First-principles data

Q: What does r2SCAN give for LaLuTeSe2 (space group Cmcm)?
A: The total magnetic moment per atom is 0.00 μB/atom.

Q: What does r2SCAN+rVV10 give for RbZn2AlAs3 (space group P4_2/mmc)?
A: The total magnetic moment per atom is 0.00 μB/atom.

Q: What does r2SCAN give for NaTl2LuF6 (space group Pmma)?
A: The total magnetic moment per atom is 0.00 μB/atom.

Task: estimate the HSE06+D3 result for ordered SnSe0.5S0.5 (space group Pmc2_1).
Answer: total magnetic moment per atom 0.00 μB/atom